Within HSE06+D3, NaCu2SbS4 in No. 82 is found to have a unit cell volume of 333.9 Å³ and a number of formula units Z of 2. Within PBEsol, In3Te in Pnma is found to have a unit cell volume of 444.2 Å³ and a number of atoms in the cell of 16. Within PBE+U, InVO2 in No. 227 is found to have a unit cell volume (64 atoms) of 864.0 Å³. Within r2SCAN, Zr2Ti2N3 in No. 166 is found to have a unit cell volume (hexagonal axes) of 258.5 Å³ and a number of atoms in the cell of 21. Within r2SCAN, PbMg3TeSSe2 in No. 8 is found to have a unit cell volume of 465.0 Å³ and a number of atoms in the cell of 16. Within SevenNet-0 (machine-learned potential), Ag2CuIn3Sn2 in No. 6 (remark: doubtful: it relaxed to a cell whose proportions differ from the given one's by over 8%) is found to have a unit cell volume of 183.2 Å³ and a number of formula units Z of 1. Within HSEsol, Ba2AgCd4Al3 in No. 115 is found to have a unit cell volume of 254.2 Å³, a number of atoms in the cell of 10 and a volume per atom of 25.42 Å³. CsNa2NbO4 in I-42m was studied in HSE06, where its unit cell volume (Z = 2) equals 290.8 Å³. Pb4Zn2SnTe7 in No. 160 was studied in r2SCAN, where its unit cell volume (hexagonal axes, 42 atoms) equals 1396 Å³. Within r2SCAN, TbPt4Ag in Cmmm is found to have a unit cell volume of 222.5 Å³, a number of formula units Z of 2 and a volume per atom of 18.54 Å³. C15 CaAl2 in Fd-3m was studied in LAK, where its unit cell volume equals 506.7 Å³ and its number of atoms in the cell equals 24. Within LAK, CaRh2 in Fd-3m is found to have a unit cell volume (24 atoms) of 446.5 Å³. Within r2SCAN, La2PdAu3In4 in No. 115 is found to have a unit cell volume (10 atoms) of 238.6 Å³. Within r2SCAN, AgTiNS in No. 31 is found to have a unit cell volume (8 atoms) of 120.4 Å³. Within r2SCAN+U, VSbO5 in Cc is found to have a unit cell volume (28 atoms) of 304.6 Å³ and a volume per atom of 10.88 Å³. Zn2SnGeO6 in R3 was studied in r2SCAN+rVV10, where its unit cell volume (hexagonal axes) equals 315.3 Å³ and its number of formula units Z equals 3. Within r2SCAN, MnFe3Si4 in No. 146 is found to have a unit cell volume (hexagonal axes, 24 atoms) of 266.9 Å³. Within PBE+D3(BJ), WSSe in No. 187 is found to have a unit cell volume of 111.5 Å³, a number of formula units Z of 2 and a volume per atom of 18.58 Å³. Ti4In3 in P6/mmm was studied in LDA, where its unit cell volume equals 125.8 Å³, its number of formula units Z equals 1 and its volume per atom equals 17.98 Å³. Within GAM, AgHg2InS4 in No. 8 is found to have a unit cell volume of 438.2 Å³ and a number of atoms in the cell of 16. NiMnSb2O8 in Cmmm was studied in r2SCAN, where its unit cell volume (Z = 2) equals 255.7 Å³ and its volume per atom equals 10.65 Å³. In3AlAs2Bi2 in No. 156 was studied in PBEsol, where its unit cell volume (8 atoms) equals 250.2 Å³ and its volume per atom equals 31.28 Å³. LiCaSb in Pnma was studied in r2SCANh, where its unit cell volume (Z = 4) equals 294.6 Å³ and its volume per atom equals 24.55 Å³. Within r2SCANh, Ba16Sn7GeO32 in No. 12 is found to have a unit cell volume of 1804 Å³ and a number of formula units Z of 2.